Hf2Nb2N3 (space group Imm2) by AM05 => unit cell volume 173.0 Å³, number of atoms in the cell 14
TaPd10Cu4 (space group Immm) by r2SCAN => volume of the unit cell (Z = 2) 426.6 Å³, volume per atom 14.22 Å³
Ni4HfZrSi4 (space group Cmmm) by PBEsol => unit cell volume 266.5 Å³, number of atoms in the cell 20, volume per atom 13.32 Å³
R-niobium pentoxide (space group C2/m) by PBE+D3(BJ) => cell volume V 196.4 Å³, number of atoms in the cell 14, volume per atom 14.03 Å³
RbLi2Au3Bi2 (space group R-3m) by r2SCAN => cell volume V (hexagonal axes, 24 atoms) 665.5 Å³, volume per atom 27.73 Å³
GaInAlN3 (space group C2/m) by PET-OMat-S+D3(BJ) (machine-learned potential) => cell volume V 243.5 Å³, number of formula units Z 4
Ca3PN (space group Pm-3m) by r2SCAN => volume of the unit cell (Z = 1) 103.8 Å³
Hf5NbSi10As2 (space group P21/m) by r2SCAN => conventional cell volume (36 atoms) 592.2 Å³
K2Tl2SiTe4 (space group C2/c) by r²SCAN+rVV10 => cell volume (36 atoms) 1363 Å³
silver orthovanadate (space group C2) by r2SCAN => conventional cell volume 708.0 Å³, number of atoms in the cell 48, volume per atom 14.75 Å³
Zr4Ru3Rh (space group Pmmm) by r2SCAN => unit cell volume 139.1 Å³, number of atoms in the cell 8
HfOSe (space group P4/nmm) by vdW-DF-cx => volume of the unit cell (6 atoms) 86.88 Å³